Simulation summary

Mn2PuGdAs2O2 (space group #99) by r2SCAN -> absorption cross section per unit volume of a small sphere in water from 400 to 700 nm 8.8 μm²/μm³, absorption cross section per unit volume of a small sphere in water from 700 to 1350 nm 2.4 μm²/μm³